Calculated properties

| crystal | space group | theory | result |
|---|---|---|---|
| BiSbS₃ | Cm | PBE+D3(BJ) | volume of the conventional unit cell 485.4 Å³; number of atoms in the cell 20 |
| titanium vanadium gallium germanide (Ti₃V₃GaGe) | R3 | DFT-PBEsol | unit cell volume (hexagonal axes) 343.2 Å³; number of formula units Z 3; volume per atom 14.30 Å³ |
| In₃AsSb₂ | P3̄m1 | SevenNet-0 (machine-learned potential) | unit cell volume 162.2 Å³; number of formula units Z 1; volume per atom 27.04 Å³ |
| RhCu | Amm2 | optPBE-vdW | cell volume V 160.4 Å³; number of formula units Z 6 |